We ran LDA on WCrO6 [P4/n] and found that its unit cell volume is 188.3 Å³ and its number of formula units Z is 2.
When yttrium monoaluminate [P21/m] is calculated with optB88-vdW, the unit cell volume is 137.5 Å³ and the number of atoms in the cell is 10.
We ran rigid-ion Morse (force field) on CaNiSi2O6 [C2/c] and found that its unit cell volume (Z = 4) is 446.2 Å³.
We ran r2SCAN+D4 on TiAu2 [I4/mmm] and found that its unit cell volume (Z = 2) is 100.3 Å³ and its volume per atom is 16.72 Å³.
We ran LDA on HgMgTe2 [R3m] and found that its conventional cell volume (hexagonal axes) is 392.2 Å³ and its number of atoms in the cell is 12.
We ran r2SCAN+D3(BJ) on trigonal elemental selenium [P3121] (remark: doubtful: it relaxed to a cell whose proportions differ from the given one's by over 8%) and found that its unit cell volume (3 atoms) is 81.36 Å³ and its volume per atom is 27.12 Å³.
When BaSr2MgGe2O8 [P-3m1] is calculated with PBE, the conventional cell volume (Z = 1) is 201.2 Å³.
When Co3Ni4 [I4/mmm] is calculated with PET-OMat-S (machine-learned potential), the volume of the conventional unit cell is 151.0 Å³ and the number of atoms in the cell is 14.
We ran PBEsol on Al4TeSeP2 [Fmm2] and found that its cell volume is 664.7 Å³, its number of formula units Z is 4 and its volume per atom is 20.77 Å³.
When RaI4 [P-1] is calculated with PET-MAD-S 1.6 (machine-learned potential), the unit cell volume is 445.3 Å³ and the number of atoms in the cell is 10.
When PtCd5 [Cmmm] is calculated with mBEEF, the volume of the conventional unit cell is 231.5 Å³ and the number of atoms in the cell is 12.
When Sc4GeSe3 [P2/c] is calculated with PBEsol, the unit-cell volume is 317.4 Å³ and the number of atoms in the cell is 16.
When Ba2SiAs4 [I-42d] is calculated with r2SCAN, the volume of the unit cell is 814.0 Å³ and the number of atoms in the cell is 28.
When CsIO3 [R3m] is calculated with vdW-DF2, the unit cell volume (hexagonal axes) is 329.0 Å³ and the number of atoms in the cell is 15.
We ran r2SCAN+rVV10 on Pb(NH3)2Cl2 [C2/m] and found that its conventional cell volume (22 atoms) is 334.0 Å³.
We ran LDA on Ir4In4AlB [C2/m] and found that its cell volume (20 atoms) is 326.3 Å³.
When barium diazide [Fddd] is calculated with PBEsol, the unit cell volume is 944.4 Å³ and the number of formula units Z is 8.
We ran MACE-MPA-0+D3(BJ) (machine-learned potential) on B2AsSb [R3m] and found that its unit cell volume (hexagonal axes, 12 atoms) is 189.8 Å³.
When ErNbInC [P63mc] is calculated with r2SCAN, the unit-cell volume is 145.5 Å³, the number of formula units Z is 2 and the volume per atom is 18.19 Å³.
When WTeMoO9 [P3m1] is calculated with PET-OMAD-S (machine-learned potential), the conventional cell volume (Z = 1) is 167.5 Å³.
When Nb3Al5 [Pmmm] is calculated with r2SCAN, the volume of the conventional unit cell (Z = 1) is 130.0 Å³.
When La3SeS2 [P-3m1] is calculated with optB88-vdW, the volume of the unit cell (6 atoms) is 158.3 Å³ and the volume per atom is 26.39 Å³.
When Ge2H6Cl5SeTa [Cmc21] is calculated with r2SCAN+D3(BJ), the unit-cell volume (Z = 4) is 1201 Å³ and the volume per atom is 20.01 Å³.
When EuZn2Sn2 [P4/nmm] is calculated with r2SCAN+rVV10, the unit-cell volume is 232.3 Å³ and the number of atoms in the cell is 10.